Simulation summary

- Al$_{3}$Cu in Cmcm, orthorhombic: r2SCAN meta-GGA total spin moment per formula unit 0.00 μB
- Co$_{4}$Si$_{5}$Zr$_{2}$ in Ibam, orthorhombic: DFT (PBE) total magnetic moment per formula unit 0.00 μB
- GdNbO$_{6}$Sr$_{2}$ in P2$_{1}$/c, monoclinic: r2SCAN meta-GGA (remark: the magnetic order is undecided) magnetic moment per formula unit 7.0 μB
- NiAl2O4 in Imma: r2SCAN+U net moment 0.00 μB/formula unit